With r²SCAN+rVV10, we obtain for Al1 Lu3 O6 in No. 36 a frequency of the lowest Γ-point optical mode of 77 cm^-1 and a highest zone-centre vibrational frequency including the LO shift of 815 cm^-1. With DFT-r2SCAN, we obtain for In5 Ni1 Pd6 in No. 71 a cell volume per atom of 16.7 A^3/atom.